Simulation summary

We ran r2SCAN+rVV10 on (ClO₂)RuF₆ [P2/c] and found that its ⟨V_Bader⟩(Ru) is 9.3 Å^3, its ⟨V_Bader⟩(Cl) is 10.1 Å^3, its ⟨V_Bader⟩(O) is 15.3 Å^3 and its ⟨V_Bader⟩(F) is 14.3 Å^3.